Computed values

Compound  Space group  System  Functional  Remark  Result
orthorhombic La3Mg3In8  No. 71  -  r²SCAN  -  ε2 at 3 eV excluding the intraband (Drude) term 16; ε2 at 5 eV excluding the intraband (Drude) term 5.3
SnHfO3  R3m  -  PET-OMAD-S (machine-learned potential)  without LO-TO splitting  highest Γ-point phonon frequency 582 cm^-1
triclinic Tl2(HF2)2F  No. 2  -  r²SCAN  -  hull distance 45 meV/atom; atomisation energy per atom 3.29 eV atom⁻¹; mass per unit volume 6.02 g/cc; E_form (SOC) -1.788 eV atom⁻¹
tetragonal Pb2TcO4  No. 135  -  r²SCAN  -  shear modulus G 14 GPa; Young modulus 38 GPa
cubic selenium (Se)  No. 221  phosphorus on a lattice site (PSe), 1 out of 32  r²SCAN  doubtful  substitution energy E_sub 0.47 eV
rhombohedral Na8OBr3Cl3  No. 166  -  HSE  -  calculated min. direct gap 3.78 eV; calculated band-gap energy (incl. SOC) 3.78 eV
cubic zinc peroxide  -  -3% isotropic strain within the (001) plane  r²SCAN  -  lowest optical-branch frequency at the BZ center (negative for an imaginary mode) 116.9 cm^-1; average high-frequency dielectric constant 3.786; n_avg (long-wavelength limit, mean over directions) 1.946
Ba2Ca2Bi2Se  I4/mmm  -  HSE06 + spin-orbit coupling  -  intrinsic thermopower at room temperature 55 μV K⁻¹; intrinsic thermopower at 600 K 30 μV K⁻¹; intrinsic thermopower at 900 K 23 μV K⁻¹